[r²SCAN] cubic Tl2Ru2O7 (space group #227): ΔH_f = -1.04 eV per atom
[HSE06] VB2 (space group R-3m): ΔH_f = -0.72 eV per atom [experimental value: VB2 (hexagonal, P6/mmm): formation enthalpy = -203.9 kJ/mol, or -0.7044 eV/atom]
[PBEsol] Ti2MoPt (space group P4/mmm): ΔH_f = -0.62 eV per atom
[BLYP] orthorhombic Pt5Cu (space group #65): ΔH_f = -0.08 eV per atom
[N12] orthorhombic Sn2Pb3Si3 (space group #38): ΔH_f = 0.42 eV per atom
[r²SCAN] monoclinic La8RhAg2 (space group #12): ΔH_f = -0.23 eV per atom
[r²SCAN] tetragonal Ba8Bi4Zr3O24 (space group #139): ΔH_f = -2.58 eV per atom
[r²SCAN] rhombohedral Tl2Mg(SeO3)2 (space group #166): ΔH_f = -1.32 eV per atom
[r²SCAN] AgKH2 (space group R3m): ΔH_f = 0.26 eV per atom
[r²SCAN] monoclinic WMn8Ni9Al18 (space group #12): ΔH_f = -0.47 eV per atom
[WC] monoclinic Na2MgZrTe4 (space group #10) (remark: doubtful: it includes the strain energy of another functional's geometry): ΔH_f = -0.88 eV per atom
[r2SCAN+U+rVV10] trigonal V3OI7 (space group #156): ΔH_f = -0.76 eV per atom
[r²SCAN] CuPt5S8 (space group F-43m): ΔH_f = -0.39 eV per atom
[r²SCAN] tetragonal Au5Cu4Ge (space group #123): ΔH_f = 0.01 eV per atom
[r²SCAN] tetragonal Ac2CuGaO6 (space group #123): ΔH_f = -2.61 eV per atom
[r2SCAN+rVV10] KMgAlBr6 (space group P-31c): ΔH_f = -1.55 eV per atom